Computed values

GGA-PBE gives tetragonal yttrium oxychloride a volume of the conventional unit cell (Z = 2) of 103.2 Å³.

r2SCAN+rVV10 gives In4GeTe3Se [Pa-3] a volume of the conventional unit cell (72 atoms) of 2186 Å³ and a volume per atom of 30.36 Å³.

r2SCAN+U predicts that FeMn5Ag6F36 [#2] has a volume of the conventional unit cell (Z = 1) of 613.0 Å³.

GGA-PBEsol gives Co2Pt7 [P-31m] a volume of the conventional unit cell (9 atoms) of 127.9 Å³.

r²SCAN gives SnLaLi [#216] a volume of the conventional unit cell of 323.6 Å³, a number of formula units Z of 4 and a volume per atom of 26.97 Å³.

PET-MAD-S 1.6 (machine-learned potential) gives In4Ga2P3Bi3 [#25] a volume of the conventional unit cell (12 atoms) of 353.6 Å³.

r²SCAN gives CuSc3O6 [C2/m] a volume of the conventional unit cell of 228.0 Å³ and a number of atoms in the cell of 20.

PW91 predicts that Co2WZr3Si3 [#38] has a volume of the conventional unit cell of 280.9 Å³ and a number of atoms in the cell of 18.

r²SCAN gives InLu2La [#123] a volume of the conventional unit cell of 116.7 Å³ and a number of formula units Z of 1.

HSEsol predicts that AlRbSbH [#186] has a volume of the conventional unit cell (8 atoms) of 214.1 Å³.

rev-vdW-DF2 gives SnSiTe3 [#162] a volume of the conventional unit cell (10 atoms) of 312.1 Å³ and a volume per atom of 31.21 Å³.

GFN1-xTB (tight binding) predicts that CuPt-ordered AlGaAs2 [#160] has a volume of the conventional unit cell (hexagonal axes) of 273.8 Å³ and a number of atoms in the cell of 12.

rev-vdW-DF2 predicts that InAuSe2 [#166] has a volume of the conventional unit cell (hexagonal axes) of 341.7 Å³ and a number of formula units Z of 3.

r²SCAN predicts that CuCs3O [#194] has a volume of the conventional unit cell of 396.1 Å³, a number of atoms in the cell of 10 and a volume per atom of 39.61 Å³.

MS0 predicts that Sn6SiO8 [#216] has a volume of the conventional unit cell of 1087 Å³ and a number of atoms in the cell of 60.

r²SCAN predicts that ZrHf2LiSe6 [#162] has a volume of the conventional unit cell (10 atoms) of 240.4 Å³.